Crystal	Symmetry	Case	Functional	Remark	Result
HP1-silicon disulfide	P2₁/c, monoclinic	uniaxial strain ∥ [001]: -3.6%	HSE06+D3	-	average electron effective mass 0.71 mₑ
monoclinic wolframite-type copper tungstate	-	Cu(2p) photoemission peak, reference: copper, in space group 225	r²SCAN	Divalent Cu's line probably comes out about 2 eV too low, so even the shift's sign may be wrong	core-level shift in the initial-state approximation -0.55 eV
film of Co₂FeSi(100) [Fm3̄m] on Al₂O₃(100) [C2/m]	-	-	r2SCAN+rVV10 with HSE06 band edges	this method failed a lab check: a barrier's change between two metals on one substrate	Φ_Bn 1.94 eV; Φ_Bp 4.70 eV
CoPd₆Ag	P4/mmm, tetragonal	-	r²SCAN	-	logarithmic derivative of the magnetic moment with respect to volume 0.53; incompressibility K 165 GPa
Ra₂LuPuO₆	Fm3̄m, cubic	-	r2SCAN+U	-	atomic volume 16.5 Å^3/atom
zinc-blende boron nitride	-	N-vacancy-assisted migration of N-site F, q = +3	r²SCAN	The guest and the vacancy have formal charges of one sign, so they may repel, and be kept together only by the definition	3D migration barrier 6.07 eV; highest saddle-point energy for solute jumps 4.36 eV
RbV₂IO₈	C2/m, monoclinic	-	r²SCAN	-	convex hull distance ΔE_hull 78 meV per atom; atomization energy per atom 4.64 eV atom⁻¹; crystal density 3.51 g/cm^3; formation enthalpy with spin-orbit coupling -1.790 eV atom⁻¹
Hg₂SnSe₄	I4̄, tetragonal	-	r2SCAN+rVV10	-	Hg-projected ⟨ω_ph⟩ 59 cm-1; Sn-projected ⟨ω_ph⟩ 141 cm-1; Se-projected ⟨ω_ph⟩ 141 cm-1
KSb	P2₁/c, monoclinic	Ge on the Sb site (GeSb), site multiplicity 4, Wyckoff letter e, coordinates 0.32 0.6 0.29	DD-RSH-CAM	-	(+/0) donor level below the conduction band 0.99 eV
Y₅ScMg₄(101) surface	P4/mmm, tetragonal	top layer YMg, then YMg and YSc	r²SCAN	-	work function φ 3.21 eV
Be₂CON₂	Pmc2₁, orthorhombic	-	r²SCAN	-	B_0 217 GPa
ScCoRhSn	F-43m	double counting: fixed, bands: r2scan, kelvin: 600	r2SCAN+DMFT at 600 K with a fixed double counting	-	relative DMFT spectral weight of the magnetic ions at the poorer gap edge (taken as 0 for no gap or a gap set by a wide band) 0.00 %
LaAgSi	I41md	+2.4% biaxial strain in the (001) plane	r²SCAN	-	lowest optical phonon frequency at Γ (imaginary shown as negative) 65.75 cm-1
BaSn₇S₈	Cm, monoclinic	temperature: 300	r2SCAN+rVV10	-	κ_L along the highest-κ direction at room temperature (r2SCAN, BTE) 1.55 W/(m K); average lattice thermal conductivity κ_L at room temperature without isotope scattering (Boltzmann transport equation, r2SCAN) 1.15 W/(m K); τ_4ph⁻¹/τ_tot⁻¹ for heat-carrying modes (r2SCAN-BTE, T = 300 K) 13.5 %; phonon MFP at 50% of cumulative κ_L at room temperature from the Boltzmann transport equation with r2SCAN 29.4 nm; κ_ph,a (300 K, r2SCAN BTE) 1.08 W/(m K); κ_lat,b (300 K, BTE, r2SCAN) 1.55 W/(m K)
Y₅P₄Te	Immm, orthorhombic	-	r²SCAN	-	DOS(E_F) (with SOC) 0.19 per eV per atom
L11 PtCu	-	at a temperature of 300 K	r²SCAN	metallic, and in good metals electrons carry most of the heat; the lattice part leaves out scattering by electrons, so may be too high	κ_e (Wiedemann–Franz, 300 K) 220 W/(m K); κ_ph ∥ a 6.6 W/(m K); κ_L along b 6.6 W/(m K); κ_L along c 4.6 W/(m K)